| Formula | Theory | Remark | Result |
|---|---|---|---|
| P4/nmm BiOF(001) on P21/c La2Si2O7(011) | r2SCAN+rVV10 | - | separation work 0.630 J/m2; minimum interfacial distance 2.47 Å; interface dipole potential 1.16 eV |
| Ba<sub>3</sub>Nb<sub>2</sub>O<sub>8</sub>(0001)/ZnGa<sub>2</sub>O<sub>4</sub>(111) junction | r2SCAN+rVV10 | - | separation work 2.19 J/m2; minimum interfacial distance 1.92 Å; interface dipole potential -2.40 eV |
| B<sub>6</sub>P(10-11)/CdZnTe<sub>2</sub>(112) [zincblende (110)] junction | r2SCAN+rVV10 | - | separation work 1.34 J/m2; minimum interfacial distance 2.18 Å; interface dipole potential 1.44 eV |
| Bi<sub>2</sub>In<sub>4</sub>S<sub>9</sub>(001)/GaSb(110) junction | r2SCAN+rVV10 | - | separation work 0.709 J/m2; minimum interfacial distance 2.36 Å; interface dipole potential -0.352 eV |
| Mg<sub>2</sub>V<sub>2</sub>O<sub>7</sub>(001)/PbS(110) junction | r2SCAN+rVV10 | - | separation work 0.37 J/m2; minimum interfacial distance 2.59 Å; interface dipole potential 0.23 eV |
| R-3m Ba3V2O8(01-12) on P4mm BaTiO3(110) | r2SCAN+rVV10 | - | separation work 1.21 J/m2; minimum interfacial distance 2.18 Å; interface dipole potential -0.472 eV |
| Ni<sub>3</sub>S<sub>2</sub>(10-11)/LaS(100) junction | r2SCAN+rVV10 | - | separation work 2.01 J/m2; minimum interfacial distance 2.34 Å; ΔΦ (Ni<sub>3</sub>S<sub>2</sub> relative to LaS) 2.61 eV |
| Cmcm CrB(010) on R-3m KErS2(10-14) | r2SCAN+rVV10 | this method failed a lab check: work of separation | separation work 1.56 J/m2 |
| F-43m ZnS(110) on Pnma GdGaO3(100) | r2SCAN+rVV10 | - | separation work 1.30 J/m2; minimum interfacial distance 2.02 Å; interface dipole potential 1.19 eV |
| cubic GeTe(100)/BeO(10-10) junction | r2SCAN+rVV10 | - | separation work 0.54 J/m2; minimum interfacial distance 2.67 Å; interface dipole potential -0.07 eV |
| Cu(111)/BaF<sub>2</sub>(111) junction | r2SCAN+rVV10 | this method failed a lab check: work of separation | separation work 0.544 J/m2 |
| Sn(110)/LiGa(110) junction | r2SCAN+rVV10 | - | separation work 1.39 J/m2; minimum interfacial distance 2.72 Å; ΔΦ (Sn relative to LiGa) 0.499 eV |